[DFT-r2SCAN] YIr3B2 (P6/mmm): resistivity at 300 K (a) = 76 μΩ cm, resistivity at 300 K (c) = 29 μΩ cm